CH5ClN6 (P21/c)
functional: r2SCAN+rVV10
average electron effective mass: 3.60 m_0